We ran r2SCAN meta-GGA on MoRuCo in No. 38 and found that its longest Mo bond length in the first coordination shell is 2.875 Å.